First-principles data

La2PtCuAs2O2 (P-4m2); r²SCAN; ħω_p (intraband, unscreened): 3.65 eV; lowest principal unscreened plasma frequency: 0.54 eV; lowest plasmon excitation energy: 1.70 eV; transparency window width above the plasmon energy: 0.00 eV; opaque-surface solar absorptance α_sol: 59 %; luminous transmittance of a 10 nm thick film: 67 %
ErPdTl (P6̄2m, #189); r²SCAN; ħω_p (intraband, unscreened): 3.68 eV; lowest principal unscreened plasma frequency: 2.90 eV; lowest plasmon excitation energy: 11.60 eV; opaque-surface solar absorptance α_sol: 44 %; luminous transmittance of a 10 nm thick film: 24 %; spectral extent of optical hyperbolicity: 0.00 eV
LaPd₂Sn (P6₃/mmc, #194); r²SCAN; ħω_p (intraband, unscreened): 4.99 eV; lowest principal unscreened plasma frequency: 4.05 eV; lowest plasmon excitation energy: 11.44 eV; LSPR quality factor −ε′/ε″ (λ = 633 nm): 0.08; opaque-surface solar absorptance α_sol: 44 %; luminous transmittance of a 10 nm thick film: 48 %
Y2Ag3Zn (Fmmm); r²SCAN; ħω_p (intraband, unscreened): 4.67 eV; lowest principal unscreened plasma frequency: 4.03 eV; lowest plasmon excitation energy: 11.74 eV; LSPR quality factor −ε′/ε″ (λ = 633 nm): 1.3; opaque-surface solar absorptance α_sol: 29 %; luminous transmittance of a 10 nm thick film: 44 %
LaIr₂Ga₅ (Immm, #71); r²SCAN; ħω_p (intraband, unscreened): 4.72 eV; lowest principal unscreened plasma frequency: 4.03 eV; lowest plasmon excitation energy: 14.36 eV; LSPR quality factor −ε′/ε″ (λ = 633 nm): 0.07; opaque-surface solar absorptance α_sol: 42 %; luminous transmittance of a 10 nm thick film: 27 %
BaPt4Ge (C2/m); r²SCAN; ħω_p (intraband, unscreened): 2.29 eV; lowest principal unscreened plasma frequency: 1.38 eV; lowest plasmon excitation energy: 12.20 eV; LSPR quality factor −ε′/ε″ (λ = 633 nm): 0.03; opaque-surface solar absorptance α_sol: 42 %; luminous transmittance of a 10 nm thick film: 24 %
Ca₂CuZn₄Si₃ (P4̄m2, #115); r²SCAN; ħω_p (intraband, unscreened): 4.54 eV; lowest principal unscreened plasma frequency: 2.68 eV; lowest plasmon excitation energy: 14.03 eV; opaque-surface solar absorptance α_sol: 47 %; luminous transmittance of a 10 nm thick film: 25 %; spectral extent of optical hyperbolicity: 0.15 eV
SrIr₂ (P6₃/mmc, #194); r²SCAN; ħω_p (intraband, unscreened): 4.07 eV; lowest principal unscreened plasma frequency: 4.00 eV; lowest plasmon excitation energy: 12.77 eV; LSPR quality factor −ε′/ε″ (λ = 633 nm): 0.20; opaque-surface solar absorptance α_sol: 37 %; luminous transmittance of a 10 nm thick film: 19 %